Simulation summary

Task: estimate the r²SCAN result for a (001)-oriented orthorhombic Ti4GaC2 surface (space group Cmcm) (outermost layer Ti, subsurface C).
Answer: work function 3.08 eV

Task: estimate the r2SCAN+U result for PbCdNiF6 (space group P-31c).
Answer: electron density-of-states effective mass 0.65 m_0, conduction-band effective DOS at room temperature 1.3e+19 per cm³, gap to the next-higher conduction band in the same spin channel 0.23 eV, effective mass of holes 4.1 m_0, m*_DOS,h 5.6 m_0 and effective density of states at the valence band edge at room temperature 3.4e+20 per cm³

Task: estimate the r²SCAN result for cubic Li2ZnCl4 (space group Fd-3m).
Answer: wavenumber of the most intense infrared band 238 cm-1, maximum IR mode intensity 1787 km/mol, total intensity of the IR-active modes 1922 km/mol and highest infrared-active longitudinal optical mode frequency 368 cm-1

Q: What does r²SCAN give for tetragonal Ru3Si (space group P4/mmm)?
A: The formation energy from the elements is -0.25 eV atom⁻¹.

Task: estimate the r²SCAN result for LaNiAgGe2 (space group I-4m2).
Answer: bare intraband plasma frequency ħω_p 4.89 eV, minimum Drude plasma frequency over polarization directions 4.27 eV, lowest plasmon energy 13.95 eV, percentage of solar radiation absorbed by an opaque slab 48 %, daylight transmission at 10 nm thickness 29 % and spectral width of the indefinite-permittivity range 0.00 eV

Task: estimate the r2SCAN with spin–orbit coupling result for holes in C8H16Au2N8Zn (space group C2/m).
Answer: highest power factor normalised by the relaxation time at room temperature 27 ×10¹⁰ W/(m K² s), highest power factor normalised by the relaxation time at 600 K 39 ×10¹⁰ W/(m K² s) and highest power factor normalised by the relaxation time at 900 K 45 ×10¹⁰ W/(m K² s)

Q: What does r²SCAN give for triclinic ordered TiGe0.125Si0.875 (space group P-1) (temp. 300 K)?
A: The median mean free path Λ of thermal energy carriers is 80 nm, the median group velocity of heat-carrying phonons is 4.2 km s⁻¹ and the κ-weighted median phonon relaxation time is 17 ps.

Q: What does HISS give for the (10-11) surface of In8GaSn6 (space group R-3) (13.6 Å film)?
A: The N(E) within ~0.2 eV of EF is 0.371 states/eV per atom.

Task: estimate the r2SCAN+rVV10 result for trigonal CsMgRhCl6 (space group P312).
Answer: electron density-of-states effective mass 14 m_0, conduction-band effective DOS at room temperature 1.4e+21 per cm³, energy separation to the next conduction band 0.02 eV, effective mass of holes 13 m_0, m*_DOS,h 15 m_0 and effective density of states at the valence band edge at room temperature 1.4e+21 per cm³

Task: estimate the r²SCAN result for rhombohedral NaNdS2 (space group R-3m) (temp. 600 K).
Answer: median group velocity of heat-carrying phonons along the direction of highest thermal conductivity 1.8 km s⁻¹ and median phonon lifetime (heat-carrying modes, κ_max direction) 3.0 ps

Task: estimate the r²SCAN result for tetragonal Mg4RhCu (space group P4/mmm).
Answer: n(Rh 4d) per atom summed over filled states 8.9, centre of gravity of the occupied Rh 4d states with respect to the Fermi energy -2.10 eV, n(Cu 3d) per atom summed over filled states 9.9 and centre of gravity of the occupied Cu 3d states with respect to the Fermi energy -3.20 eV

Q: What does r2SCAN+U give for tetragonal Rb2KCrF6 (space group I4/m)?
A: The magnetic moment per atom is 0.30 μB per atom.

Q: What does r2SCAN shifted to the HSE06 gap give for Cs3RuF7 (space group P4/mbm)?
A: The calculated excess of the optical onset over the energy gap is 3.60 eV, the energy at which direct absorption first reaches 10 per micrometre is 6.38 eV, the direct-transition absorption coefficient α(589 nm) is 0.00 per μm and the theoretical maximum power conversion efficiency of a 0.5 μm thick solar cell from direct absorption is 0.3 %.

Q: What does r2SCAN+rVV10 give for orthorhombic SrAlAs (space group Pnma)?
A: The first-neighbor distance r(Al–As) is 2.52 angstrom and the first-neighbor distance r(Sr–As) is 3.07 angstrom.

Task: estimate the r²SCAN result for orthorhombic Ca4PtGa3 (space group Pmm2).
Answer: shear modulus μ 22.2 GPa, modulus of elasticity in tension 56.9 GPa, negative ratio of transverse to axial strain 0.28, density 4.62 g/cm3, bulk modulus 42.0 GPa and universal elastic anisotropy index 1.2

Q: What does r2SCAN shifted to the HSE06 gap give for tetragonal Ba3IrO6 (space group P4/mnc)?
A: The calculated excess of the optical onset over the energy gap is 0.42 eV, the energy at which direct absorption first reaches 10 per micrometre is 2.50 eV, the direct-transition absorption coefficient α(589 nm) is 0.29 per μm and the theoretical maximum power conversion efficiency of a 0.5 μm thick solar cell from direct absorption is 14.7 %.